DFT results

At the DFT (r2SCAN) level, Pd₂Co in I4/mmm shows a magnitude of e²qQ/h at the Pd site of 44.6 MHz and a position of the highest-frequency peak in the palladium NQR spectrum of 13.4 MHz. At the r²SCAN+rVV10 level, C₁₈H₁₀Cl₈CuF₄N₂S₂ in P-1 shows a magnetization M of 0.02 Bohr magnetons per atom. According to r²SCAN+D3, amorphous Ge₂₁Se₇₉ (at.%) (remark: a learned potential made the glass) has a calculated energy gap excluding band tails of 1.781 eV. At the vdW-DF-cx level, SrPb2O2Cl2 in C2/m (remark: doubtful) shows a hole eff. mass (directional harmonic avg.) of 3.312 m₀. At the r²SCAN+U level, TaMn₂Sr₃O₉ in P-3m1 shows a band gap pressure coefficient of -10.0 meV/GPa, a calculated ∂E_g/∂(ln V) of 1.73 eV, a calculated rate of change of the minimum vertical gap with the natural logarithm of volume of 1.71 eV, a volume scaling exponent of the magnetic moment of 0.44 and a hydrostatic bulk modulus of 173 GPa. At the DFT (r2SCAN) level, Au₄AgSc₅ in P4/mmm shows a Sc 3d partial density of states at the Fermi level per eV per Sc atom of 0.78, an Ag 4d partial density of states at the Fermi level per eV per Ag atom of 0.061 and an Au 5d partial density of states at the Fermi level per eV per Au atom of 0.088. At the r²SCAN+U level, NiSnB₂O₆ in R-3 (at 600 kelvin) shows a cubic anharmonic force as a percentage of the harmonic force at classical thermal displacements of 17, a four-phonon scattering as a percentage of all scattering of heat-carrying phonons of 8 and a coherence contribution to lattice thermal conductivity in percent of 5. At the PBEsol+SOC level, HfFe6Ge6-type Sn₆V₆Lu shows a SC transition temperature (mu star = 0.10) of 0.00 K and a SC transition temperature (mu star = 0.16) of 0.00 K. At the r²SCAN+U level, FeYbPoO₆ in P-31c shows a magnetization M of 0.00 Bohr magnetons per atom. According to DFT (r2SCAN), InCa₂ in P6₃/mmc has an interband imaginary permittivity ε″ at 3 eV of 5.5 and an interband imaginary permittivity ε″ at 5 eV of 3.8. At the DFT (r2SCAN) level, Mg2PtGe2 in C2/m shows a 46 component of the elastic stiffness tensor in Voigt notation of 7.5 GPa. According to DFT (r2SCAN), SnPtRh in P6₃/mmc has a principal EFG component V_zz at the Rh site of 3.97 ×10²¹ V/m², a Rh quadrupolar asymmetry parameter η_Q of 0.00, a principal EFG component V_zz at the Sn site of 14.0 ×10²¹ V/m² and a Sn quadrupolar asymmetry parameter η_Q of 0.00. At the DFT (r2SCAN) level, InCu₂Mg₂ in C2/m shows a 46 component of the elastic stiffness tensor in Voigt notation of -12.3 GPa. At the r²SCAN+U level, CrZnSiO₅ in P-1 shows an occupation n_3d per Zn atom of 9.9, a normalized first moment of the occupied Zn 3d projected density of states about the VBM of -4.63 eV, an occupation n_3d per Cr atom of 3.9, a normalized first moment of the occupied Cr 3d projected density of states about the VBM of -3.17 eV, an occupation n_3p per Si atom of 0.9 and a normalized first moment of the occupied Si 3p projected density of states about the VBM of -4.75 eV. At the hybrid DFT (HSE06) level, CoGeN₂ in P6₃/mmc shows an average volume per atom of 10.1 Å3/atom. At the r²SCAN+U+rVV10 level, NiBiKBr₆ in P312 shows a ΔE_f of -1.00 eV/atom. According to HSEsol, calcite-type ferric borate in R-3c has a calculated band gap of 3.65 eV. According to hybrid DFT (HSE06), Cu2Ag in P4/nmm has a calculated band gap of 0.00 eV. At the r²SCAN+U level, CoMnP₂O₈ in P2₁/m (at 600 kelvin) shows a frequency at 50% cumulative lattice thermal conductivity for 100 nm grains of 81 cm⁻¹ and a frequency at 90% cumulative lattice thermal conductivity for 100 nm grains of 245 cm⁻¹. According to MACE-MPA-0 (machine-learned potential), BaY2Se3 in P-3m1 has a Hill shear modulus of 31.83 GPa, a Young's modulus (Voigt–Reuss–Hill average) of 81.10 GPa, an elastic tensor component C11 of 99.30 GPa, an elastic tensor component C12 of 32.95 GPa, an elastic tensor component C13 of 46.75 GPa and an elastic tensor component C33 of 86.63 GPa. At the DFT (r2SCAN) level, Pt₂NiLa₃ in Pnma shows a DOS at the Fermi level of 0.69 per eV per atom. According to r²SCAN+rVV10, melt-quenched amorphous Al$_{0.56}$Si$_{0.44}$O$_{x}$ (remark: a learned potential made the glass; this method failed its lab check; its conductivities tend to be low) has a vibrational thermal conductivity at 600 K in the Allen–Feldman model of 1.34 W m⁻¹ K⁻¹. According to r²SCAN+rVV10 with HSE06 band edges, AlTi₄N₃ (0001) deposited on BiCuS₂ (001) (remark: this method failed a lab check: a barrier's change between two metals on one substrate) has a hole Schottky barrier of 1.14 eV. According to r²SCAN+rVV10, AgYP₂S₆ in P-31c has an avg. Bader charge (Ag) of 0.44 e, an avg. Bader charge (Y) of 2.03 e, an avg. Bader charge (P) of 1.34 e and an avg. Bader charge (S) of -0.86 e.